Computed values

PBE+U predicts that Ag2VF5 (No. 15) has a volume of the unit cell of 479.0 Å³ and a number of formula units Z of 4.
TPSS gives Cs2PdI2Br4 (No. 139) a unit cell volume (18 atoms) of 687.5 Å³.
GGA-PBEsol gives Ca2AlNbO6 (No. 148) a volume of the unit cell (hexagonal axes, 30 atoms) of 330.9 Å³ and a volume per atom of 11.03 Å³.
GGA-PBEsol predicts that CsKAgBiI4Br2 (No. 119) has a volume of the conventional unit cell (Z = 2) of 792.4 Å³ and a volume per atom of 39.62 Å³.
HSE06 hybrid DFT gives KLi2Sb (No. 59) a volume of the conventional unit cell (Z = 2) of 219.9 Å³.
vdW-DF-cx gives cubic Laves phase CaAl2 a cell volume (24 atoms) of 505.8 Å³.
GGA-PBEsol gives CrRh4CoAl2 (No. 123) a unit cell volume (Z = 1) of 104.0 Å³.
HISS gives Ga5N3As2 (R3m) a unit cell volume (hexagonal axes, Z = 3) of 454.0 Å³ and a volume per atom of 15.13 Å³.
r2SCAN meta-GGA gives Mg4Pt3Au (No. 166) a volume of the conventional unit cell (hexagonal axes, Z = 3) of 383.0 Å³.
r2SCAN meta-GGA gives cubic perovskite rubidium strontium fluoride a cell volume (5 atoms) of 105.5 Å³.
GGA-PBEsol gives CsPt2Se3 (No. 166) a unit cell volume (hexagonal axes) of 1012 Å³ and a number of formula units Z of 6.
PET-OMat-S (machine-learned potential) gives Na2SnAs2 (No. 164) a unit cell volume (5 atoms) of 126.1 Å³ and a volume per atom of 25.21 Å³.
PET-OMat-S+D3(BJ) (machine-learned potential) gives trigonal selenium a unit cell volume (3 atoms) of 75.89 Å³.
r2SCAN+U+rVV10 gives MnCrF7 (No. 14) a unit cell volume of 408.2 Å³ and a number of atoms in the cell of 36.
r2SCAN meta-GGA gives Sc2Pd3In (No. 164) a cell volume (12 atoms) of 211.0 Å³.
revPBE gives PdPb2Zn (No. 25) a unit-cell volume (Z = 1) of 99.62 Å³.
HSE06 hybrid DFT gives Pb3Zn5S6Te2 (P3m1) a conventional cell volume (Z = 1) of 436.1 Å³.
r2SCAN+rVV10 predicts that silver iodide (AgI) (No. 186) has a volume of the conventional unit cell (8 atoms) of 254.3 Å³.
r2SCAN meta-GGA gives KLi2LaCl6 (R3) a volume of the unit cell (hexagonal axes) of 745.0 Å³ and a number of atoms in the cell of 30.
r2SCAN meta-GGA predicts that In2CdTe2 (No. 11) has a unit cell volume of 313.5 Å³ and a number of formula units Z of 2.
SevenNet-0 (machine-learned potential) predicts that Sr2HfZrO6 (No. 123) has a conventional cell volume of 145.0 Å³ and a number of formula units Z of 1.
r2SCAN meta-GGA gives Rh2PtCu3 (No. 38) a volume of the unit cell (Z = 2) of 156.0 Å³.
DFT-LDA predicts that Li3BiSe4 (No. 121) has a unit cell volume (16 atoms) of 388.6 Å³ and a volume per atom of 24.28 Å³.
GGA-PBEsol predicts that ordered NbCu2Al0.25Ga0.75 (No. 139) has a volume of the unit cell of 438.0 Å³, a number of atoms in the cell of 32 and a volume per atom of 13.69 Å³.